PBEsol run on monoclinic FePt3Ga (#15), (100) face, 6.5 Å thick layer (remark: doubtful) finished: spin polarization near the Fermi level = -25.53 %
PBEsol run on tetragonal TaCoNi (#107), (100) face, 4.7 Å thick layer finished: spin polarization near the Fermi level = -34.94 %, highest spin magnetic moment among all atomic sites = 1.089 Bohr magnetons